| compound | space group | case | theory | remark | result |
|---|---|---|---|---|---|
| BaAu5 | R32 | - | r2SCAN meta-GGA | - | mean interband ε2 from 800 to 2500 nm 34 |
| lithium triniobate (LiNb3O8) | P21/c | valence-band holes | r²SCAN + spin-orbit coupling | The holes are so heavy that they may hop rather than move in bands, which the calculation assumes | Seebeck coefficient at 300 K (doping 1e+18 per cm³) 685 μV/K; Seebeck coefficient at 300 K (doping 1e+19 per cm³) 487 μV/K; Seebeck coefficient at 300 K (doping 1e+20 per cm³) 292 μV/K |
| LiBeN | P21/c | Cu at the Be position (Cu_{Be}), at the allowed chemical potentials that minimize its formation energy | r²SCAN with HSE06 band edges | - | formation energy with Fermi level at valence band top (charge +1) 1.59 eV; formation energy with Fermi level at valence band top (charge 0) 2.40 eV; formation energy with Fermi level at valence band top (charge -1) 4.54 eV |
| Sr2TiVO6 | C2/m | - | r²SCAN+U | - | nearest neighbours (V–O) 1.91 Å; nearest neighbours (Ti–O) 1.95 Å; nearest neighbours (Sr–O) 2.69 Å |
| Ni2AuZn3 | P4/mmm | - | r2SCAN meta-GGA | - | interband ε2 (3 eV) 12; interband ε2 (5 eV) 7.9 |
| Mg8Sn2Si | C2/m | - | r2SCAN meta-GGA | - | volume 23 Å³/atom |
| BaAu2BiSb | P4/nmm | - | r²SCAN+rVV10 | - | states at the Fermi level 0.39 per eV per atom |
| K2NiAs2 | Cmcm | - | r²SCAN+rVV10 | - | quadrupole coupling size (As) 140 MHz; highest NQR line (As) 70.1 MHz |
| Cu2MgSnTe4 | I-42m | electron transport | HSE06 + spin-orbit coupling | - | Seebeck coefficient at 600 K (doping 1e+18 per cm³) -506 μV/K; Seebeck coefficient at 600 K (doping 1e+19 per cm³) -312 μV/K; Seebeck coefficient at 600 K (doping 1e+20 per cm³) -144 μV/K; Seebeck coefficient at 600 K (doping 1e+21 per cm³) -61 μV/K |
| Na2Tl3I3Br2 | I4/mmm | - | r²SCAN+rVV10 | - | energy above hull 104 meV/atom; cohesive energy 2.72 eV/atom; density 5.07 g/cm³; formation energy with spin-orbit coupling -0.997 eV/atom |
| VO | R-3m | - | WC | - | density of states within about 0.2 eV of the Fermi level 0.706 states/eV per atom; mean Fermi velocity 4.564 10⁵ m/s |
| Cd2OS | Pnma | - | r2SCAN meta-GGA | - | electron density of states mass 0.13 m_e; effective density of conduction states at 300 K 1.2e+18 per cm³; distance to the next conduction band 1.67 eV; hole mass 0.74 m_e; hole density of states mass 3.6 m_e; effective density of valence states at 300 K 1.7e+20 per cm³ |
| C11H13CuNO6 | P21 | - | r²SCAN+rVV10 shifted to the HSE06 gap | - | refractive index at 589 nm (at 34° from a) 1.64; refractive index at 589 nm (along b) 1.64; refractive index at 589 nm (at 37° from c) 1.75 |
| ZrSc2Pt3Pd3In3 | Imm2 | - | LAK | doubtful: it includes the strain energy of another functional's geometry | energy of formation -0.9 eV/atom |
| glassy Sb–Se (34 at.% Sb and 66 at.% Se) | - | - | r²SCAN+rVV10 | - | density 5.155 g/cm³; formation energy -0.138 eV/atom |
| magnesium hafnate (MgHfO3) | Cmcm | - | MACE-MPA-0 (machine-learned potential) | - | energy of formation -3.2 eV/atom |